Q: What does optB88-vdW give for CuAl2AsSe2 (F222)?
A: The mean electron mass is 0.14 m_e.

Q: What does GAM give for ordered HfS1.5Se0.5 (Pm, No. 6)?
A: The mean electron mass is 0.59 m_e.

Q: What does r²SCAN+rVV10 give for C14H30N2O14 (P-1, No. 2)?
A: The mean electron mass is 8.60 m_e.

Task: estimate the DFT-r2SCAN result for ordered Cd0.75Zn0.25Te (R3m, No. 160).
Answer: mean electron mass 0.10 m_e

Q: What does r²SCAN+rVV10 give for Ag2HgSiTe2Se2 (C2)?
A: The mean electron mass is 0.15 m_e.

Q: What does DFT-r2SCAN give for Cs5OsO6 (cesium osmium oxide) (C2/m, No. 12)?
A: The mean electron mass is 3.10 m_e.

Task: estimate the DFT-PBEsol result for B2NP (Pmc21, No. 26).
Answer: mean electron mass 0.37 m_e

Q: What does DFT-r2SCAN give for CsMg4P2As (P4/mmm, No. 123)?
A: The mean electron mass is 0.36 m_e.

Q: What does DFT-r2SCAN give for Ag2PbTiF8 (P2/m)?
A: The mean electron mass is 6.10 m_e.

Task: estimate the DFT-r2SCAN result for Li4RhZrO6 (lithium rhodium zirconium oxide) (C2, No. 5).
Answer: mean electron mass 10.00 m_e

Q: What does r²SCAN+rVV10 give for the Rb-K-Au-Bi compound Rb2KAu3Bi2 (R-3m, No. 166)?
A: The mean electron mass is 0.27 m_e.

Q: What does mTASK give for a freestanding sheet of ScGeBiTe4 (biaxial in-plane strain ε = +0.5%)?
A: The mean electron mass is 0.53 m_e.

Task: estimate the DFT-r2SCAN result for SrSi4O9 (P-6c2).
Answer: mean electron mass 0.53 m_e

Task: estimate the MN15-L result for Tl2NaIrF6 (thallium sodium iridium fluoride) (Fm-3m, No. 225).
Answer: mean electron mass 0.48 m_e

Q: What does DFT-r2SCAN give for CaAl12O19 (calcium hexaaluminate) (P63mc, No. 186)?
A: The mean electron mass is 0.45 m_e.

Task: estimate the r²SCAN+U result for BaV3(BO3)4 (P1, No. 1).
Answer: mean electron mass 25.00 m_e

Q: What does DFT-r2SCAN give for Na2BaMg(PO4)2 (P-3m1, No. 164)?
A: The mean electron mass is 0.48 m_e.

Task: estimate the DFT-r2SCAN result for GaAsO4 (C2221).
Answer: mean electron mass 0.47 m_e

Task: estimate the r²SCAN+U+rVV10 result for NiO2 (nickel dioxide) (P63/mmc, No. 194).
Answer: mean electron mass 1.10 m_e

Q: What does r²SCAN+rVV10 give for Zn3PBr2Cl (Pm, No. 6)?
A: The mean electron mass is 0.28 m_e.

Task: estimate the HLE16 result for AgGa3AsPSe2 (Pm, No. 6) (2/2 superlattice).
Answer: mean electron mass 0.13 m_e

Q: What does r²SCAN+rVV10 give for SrSbS2F (P4/nmm, No. 129)?
A: The mean electron mass is 0.13 m_e.

Task: estimate the DFT-r2SCAN result for matlockite-type lead fluorobromide.
Answer: mean electron mass 0.42 m_e

Q: What does r²SCAN+rVV10 give for C9H11Br2NO5 (P-1)?
A: The mean electron mass is 12.00 m_e.